Calculated properties

Within HSE06 hybrid DFT, CuBaO2 in Cmcm is found to have a unit cell volume (Z = 4) of 287.7 Å³. Within DFT (PBE), Mn10Ge3Si3 in P-62m is found to have a unit cell volume (16 atoms) of 208.3 Å³ and a volume per atom of 13.02 Å³.